Computed values

MnV₃S₆ [P6₃22, hexagonal] by r²SCAN -> elastic constant (C11) 163 GPa, elastic constant (C12) 31.1 GPa, elastic constant (C13) 21.1 GPa, elastic constant (C33) 91.7 GPa, elastic constant (C44) 40.2 GPa
Nb₄MnRh₅ [P4/mmm, tetragonal] by r²SCAN -> elastic constant (C11) 340 GPa, elastic constant (C12) 119 GPa, elastic constant (C13) 179 GPa, elastic constant (C33) 334 GPa, elastic constant (C44) 107 GPa, elastic constant (C66) 39.0 GPa
aluminum tantalate (AlTaO₄) [Pnc2, orthorhombic] by r²SCAN -> elastic constant (C44) 86.5 GPa, elastic constant (C55) 78.7 GPa, elastic constant (C66) 123 GPa
BaAu2Zn2 [P4/nmm] by r²SCAN -> elastic constant (C11) 99.0 GPa, elastic constant (C12) 39.2 GPa, elastic constant (C13) 57.0 GPa, elastic constant (C33) 82.3 GPa, elastic constant (C44) 21.9 GPa, elastic constant (C66) 5.5 GPa
V₃As₂O₉ [P4bm, tetragonal] by r²SCAN+U+rVV10 -> elastic constant (C11) 203 GPa, elastic constant (C12) 66.4 GPa, elastic constant (C13) 55.2 GPa, elastic constant (C33) 34.4 GPa, elastic constant (C44) 42.7 GPa, elastic constant (C66) 92.2 GPa